Simulation summary

| Formula | Space group | Case | Theory | Remark | Result |
|---|---|---|---|---|---|
| ordered Cd0.5Hg0.5O | I-42d, tetragonal | - | WC | doubtful: it includes the strain energy of another functional's geometry | formation energy per atom -0.77 eV atom⁻¹ |
| Mn2LaGe2 | I4/mmm, tetragonal | - | r2SCAN | - | G 56.1 GPa; modulus of elasticity 136 GPa; ν 0.21; mass density 6.63 g cm⁻³; modulus of hydrostatic compression 79.0 GPa; AU 0.12 |
| AcHS | P63/mmc | at 600 K | r2SCAN | - | phonon frequency below which 50% of the heat is carried 64 cm-1; phonon frequency below which 90% of the heat is carried 131 cm-1 |
| TaCs3O2S2 | Imm2, orthorhombic | external pressure of 2 GPa | r2SCAN+D3(BJ) | - | volume per atom 30.0 Å³ per atom |
| NpSr2Cs2O6 | C2/m, monoclinic | - | r2SCAN | - | me* (8° from a*) 14 m_e; conduction-band effective mass along b 22 m_e; effective electron mass at 8° to the c direction 28 m_e |
| Hf2Rh6B | Fm-3m | - | r2SCAN | - | ħω_p 4.66 eV; square root of the mean-square Fermi velocity 4.36 ×10⁵ m/s; product of resistivity and mean free path 10.7 ×10⁻¹⁶ Ω m² |
| SnSi6C | P3m1 | at 15 GPa | HSE06 | - | calculated energy band gap 0.00 eV |
| Al4NiCoRu2 | P4mm, tetragonal | cell parameters taken from Ru2PtNiAl4 | r2SCAN | - | calculated energy band gap 0.00 eV |
| C11H16N4O | P-1, triclinic | - | r2SCAN+rVV10 | - | mh* at 3° from [1−10] 1.5 m_e; mh* at 8° from [110] 18 m_e |
| ordered Ga0.25Al0.75P | P-43m, cubic | H interstitial (H_i) | HSE06 | - | trap level Et − Ev (+/−) 1.35 eV; trap depth Ec − Et (+/−) 0.96 eV |
| HfRu4Zn2Ge | P4/mmm | - | r2SCAN | - | formation energy per atom -0.32 eV atom⁻¹ |
| Zn9CuPd2 | P-1, triclinic | - | r2SCAN | - | ħω_p 7.39 eV; square root of the mean-square Fermi velocity 10.6 ×10⁵ m/s; product of resistivity and mean free path 10.0 ×10⁻¹⁶ Ω m²; ωp,min 6.73 eV; maximum plasma frequency 7.92 eV; ρλ product along the best axis 9.18 ×10⁻¹⁶ Ω m² |